First-principles data

URb2I6 (#14) / r2SCAN+U / centre of gravity of the occupied I 5p states with respect to the top of the valence band: -1.18 eV
InHg2NaS4 (#121) / r2SCAN+rVV10 / centre of gravity of the occupied S 3p states with respect to the top of the valence band: -2.03 eV
Ga2CdI6 (#146) / r2SCAN+rVV10 / centre of gravity of the occupied I 5p states with respect to the top of the valence band: -1.95 eV
In2CuSe3I (#8) / r2SCAN+rVV10 / centre of gravity of the occupied Se 4p states with respect to the top of the valence band: -3.35 eV / I 5p PDOS per atom integrated over occupied states: 5.2 / centre of gravity of the occupied I 5p states with respect to the top of the valence band: -2.92 eV
Bi3AsSe3 (P21/m) / r2SCAN+rVV10 / centre of gravity of the occupied As 4p states with respect to the top of the valence band: -2.41 eV / Se 4p PDOS per atom integrated over occupied states: 4.5 / centre of gravity of the occupied Se 4p states with respect to the top of the valence band: -2.31 eV
MnCu2GeTe2S2 (#42) / r2SCAN / centre of gravity of the occupied S 3p states with respect to the top of the valence band: -4.41 eV
HgLa2I6 (#162) / r2SCAN+rVV10 / centre of gravity of the occupied I 5p states with respect to the top of the valence band: -2.49 eV
SnRbICl2 (#11) / r2SCAN+rVV10 / centre of gravity of the occupied I 5p states with respect to the top of the valence band: -1.52 eV / Cl 3p PDOS per atom integrated over occupied states: 5.5 / centre of gravity of the occupied Cl 3p states with respect to the top of the valence band: -2.70 eV
Mn5PbBr12 (#12) / r2SCAN+U+rVV10 / centre of gravity of the occupied Br 4p states with respect to the top of the valence band: -2.18 eV
SnHgCl4 (#15) / r2SCAN+rVV10 / centre of gravity of the occupied Cl 3p states with respect to the top of the valence band: -2.31 eV
PuCs2Br5Cl (#8) / r2SCAN+U / centre of gravity of the occupied Br 4p states with respect to the top of the valence band: -1.15 eV / Cl 3p PDOS per atom integrated over occupied states: 5.4 / centre of gravity of the occupied Cl 3p states with respect to the top of the valence band: -1.77 eV
PaRb2CsCl8 (#10) / r2SCAN+rVV10 / centre of gravity of the occupied Pa 5f states with respect to the top of the valence band: -3.20 eV / Cl 3p PDOS per atom integrated over occupied states: 5.4 / centre of gravity of the occupied Cl 3p states with respect to the top of the valence band: -2.73 eV
MgYKTe3 (#63) / r2SCAN+rVV10 / centre of gravity of the occupied Te 5p states with respect to the top of the valence band: -1.67 eV
Ba5In4Po4S7 (Imm2) / r2SCAN+rVV10 / centre of gravity of the occupied Po 6p states with respect to the top of the valence band: -1.80 eV / S 3p PDOS per atom integrated over occupied states: 5.1 / centre of gravity of the occupied S 3p states with respect to the top of the valence band: -2.24 eV
Rb2SiTe3 (#2) / r2SCAN+rVV10 / centre of gravity of the occupied Te 5p states with respect to the top of the valence band: -1.42 eV
K2Pb3Br8 (C2/m) / r2SCAN+rVV10 / centre of gravity of the occupied Br 4p states with respect to the top of the valence band: -1.45 eV